Ga4Au3Ca2 (Cmce, #64) was studied in DFT-r2SCAN, where its colour CIELAB (L*) equals 87, its colour CIELAB (a*) equals 0.00, its colour CIELAB (b*) equals 4 and its colour CIELAB (C*) equals 4.
Within AFQMC on the volume (with the RPA's size correction), SrAl2Se4 (C2/c) is found to have a volume by AFQMC of 27.00 Å³ per atom, a correction by AFQMC to the volume of -3.3 % and a bulk modulus by AFQMC of 22.9 GPa.
ZnPt3Ti2 (C2/m, #12) was studied in DFT-r2SCAN, where its elastic constant (C11) equals 336 GPa, its elastic constant (C12) equals 164 GPa, its elastic constant (C13) equals 143 GPa, its elastic constant (C22) equals 279 GPa, its elastic constant (C23) equals 181 GPa and its elastic constant (C33) equals 302 GPa.
Within DFT-r2SCAN, Ge2SeS (Pmc21) is found to have a band edge's slope at 300 K (conduction edge at a fixed lattice) of -0.15 meV/K, a band edge's zero point shift (conduction edge at a fixed lattice) of -30 meV and a band edge's shift at 300 K (conduction edge at a fixed lattice) of -62 meV.